DFT-r2SCAN gives Hf3C2O (space group P-3m1, trigonal) a unit cell volume of 74.28 Å³ and a number of atoms in the cell of 6. DFT-PBEsol gives PtSTe (space group F-43m) a unit cell volume (Z = 16) of 1185 Å³.